First-principles data

We ran r2SCAN+U shifted to the HSE06 gap on GaVO3 [Cmcm] and found that its lowest photon energy with direct absorption coefficient α_dir ≥ 1 μm⁻¹ is 3.84 eV, its calculated energy difference ΔE (absorption onset minus band gap) is 0.34 eV, its lowest photon energy with direct absorption coefficient α_dir ≥ 10 μm⁻¹ is 5.18 eV, its optical absorption coefficient for vertical transitions at a wavelength of 589 nm is 0.00 per μm and its limiting efficiency of a 0.5-micrometre-thick solar cell based on the direct absorption spectrum is 0.2 %.
When YSc5Mg4 [P4/mmm] is calculated with r2SCAN meta-GGA, the net spin moment is 0.03 μB per atom.
We ran r2SCAN meta-GGA on half-Heusler TaRhSn (remark: without LO-TO splitting) and found that its highest phonon wavenumber at q = 0 (without LO–TO splitting) is 223 1/cm.
We ran r2SCAN with HSE06 band edges on Li on Mg's site in BaMgAsF [P4/nmm] and found that its acceptor ionization energy (-/0) is 0.09 eV and its Ec − ε(-/0) is 2.11 eV.
When a substitutional Bi impurity at the Zn site (Bi(Zn)) (site 2 of 6) in CdZn6S7 [R3m] (substituted fraction x = 1/18) is calculated with DFT-LDA, the total magnetization of the cell is 1 Bohr magnetons and the largest single-site spin moment (m_max) is 0.502 Bohr magnetons.
We ran r2SCAN+rVV10 shifted to the HSE06 gap on OsClF3 [P-1] and found that its refractive index n (λ → ∞) is 2.20, its ion-clamped dielectric constant is 4.83, its refractive index at a wavelength of 589 nm is 2.42, its optical birefringence (λ → ∞) is 0.627, its Δn at 589 nm is 0.947 and its lowest photon energy with direct absorption coefficient α_dir ≥ 1 μm⁻¹ is 2.34 eV.
When La2Zn2In [P4/mbm] is calculated with r2SCAN meta-GGA, the mean atoms-in-molecules (AIM) charge on La is 1.16 e, the mean atoms-in-molecules (AIM) charge on Zn is -0.73 e and the mean atoms-in-molecules (AIM) charge on In is -0.86 e.
We ran r2SCAN meta-GGA on SrPa4O10 [I4/mmm] and found that its volume-normalized absorption cross section of a small nanosphere in water (400–700 nm) is 1.2 μm²/μm³ and its volume-normalized absorption cross section of a small nanosphere in water (700–1350 nm) is 12 μm²/μm³.